Calculated properties

We ran r2SCAN+rVV10 on the (100) surface plane of Ba$_2$YInSe$_5$ (#36) (outermost layer a half layer of Ba$_2$YInSe$_5$, subsurface Ba$_2$YInSe$_5$) and found that its γ$_{surf}$ is 0.84 J/m^2.